Computed values

When Na2MnSnS4 (P2/m) (element: Mn) is calculated with r2SCAN+U+V (U and V by linear response), the maximum atomic moment m_max within r²SCAN+U+V is 4.54 Bohr magnetons.